Calculated properties

| Formula | Symmetry | Case | Functional | Sommerfeld constant [mJ/(mol K²)] | expt. |
|---|---|---|---|---|---|
| tetragonal CaFeSb2 | P4/nmm | under an applied pressure of 3 GPa | PBEsol+DMFT | 10.512 | - |
| YNiCu | Pmma | - | PBEsol+DMFT | 6.411 | - |
| orthorhombic TaNb2Si6 | C222 | - | PBEsol+DMFT | 8.379 | - |
| monoclinic TiMoReS6 | Cm | under an applied pressure of 3 GPa | PBEsol+DMFT | 4.698 | - |
| tetragonal Co4Rh | I4/m | - | PBEsol+DMFT | 52.90 | - |
| tetragonal BaCoSn3 | I4mm | sheared by +3.6% between the [110] and [001] axes | PBEsol+DMFT | 7.350 | - |
| Nb3WO8 | Pm-3m | +2.4% uniaxial strain along [111], other dimensions held | PBEsol+DMFT | 119.47 | - |
| tetragonal ZrNbN2 | P4/mmm | - | PBEsol+DMFT | 4.628 | - |
| monoclinic PtV2SnS8 | P2/m | - | PBEsol+DMFT | 49.10 | - |
| tetragonal Y5NiSe4 | I4/m | biaxially strained by +2.4% in the (001) plane, cell otherwise fixed | PBEsol+DMFT | 17.96 | - |
| orthorhombic ZrRuNiZn | Pmmm | - | PBEsol+DMFT | 1.828 | - |
| orthorhombic HfTi2O | Cmmm | - | PBEsol+DMFT | 5.412 | - |
| monoclinic Fe6PtNi2 | C2/m | - | PBEsol+DMFT | 165.06 | - |
| hexagonal ZrV2 | P6/mmm | - | PBEsol+DMFT | 15.384 | ZrV2 (Laves phase, Fd-3m): Sommerfeld coefficient 49.5 mJ/(mol K²) |
| cubic WMn2Si | Fm-3m | - | PBEsol+DMFT | 3.012 | - |
| Ti6GeSb | Pm-3 | - | PBEsol+DMFT | 36.800 | - |
| trigonal Ti2SiMoC4 | P3m1 | - | PBEsol+DMFT | 10.776 | - |
| monoclinic Nb2WS6 | C2/m | 2D form, 1 ML | PBEsol+DMFT | 7.461 | - |
| CoCuSn | I4mm | at 8 GPa | PBEsol+DMFT | 18.372 | - |
| rhombohedral SrCaIrRh3 | R3m | biaxially strained by +3% in the (11-20) plane, cell otherwise fixed | PBEsol+DMFT | 22.056 | - |
| tetragonal Ni4Zn3Al | I4/mmm | - | PBEsol+DMFT | 7.880 | - |
| rhombohedral Mn2Ni3 | R-3m | (10-10) plane strained biaxially by -2.4% | PBEsol+DMFT | 37.515 | - |
| trigonal SnV2S5Te | P3m1 | (0001) plane strained biaxially by +1% | PBEsol+DMFT | 45.990 | - |
| monoclinic Nb2WSe6 | C2/m | - | PBEsol+DMFT | 6.957 | - |